DFT results

Crystal & Symmetry & Method & Remark & Energy given off on taking up solid Mg [eV per Mg atom] \\
\hline
Lu2Se & P6_3/mmc, No. 194 & r²SCAN & the crystal is unstable & 0.16 \\